DFT results

When orthorhombic Co₅LaP₃ [#63] is calculated with a learned potential, quasi-harmonic to first order, on a structure that the potential relaxed and DFT didn't, the thermal expansion coefficient along the c axis at 300 K from a machine-learned potential is 7.4 ppm/°C.
We ran a learned potential, quasi-harmonic to first order, on a structure that the potential relaxed and DFT didn't on Gd3TiBi5 [P63/mcm] and found that its thermal expansion coefficient along the c axis at 300 K from a machine-learned potential is 17.2 ppm/°C.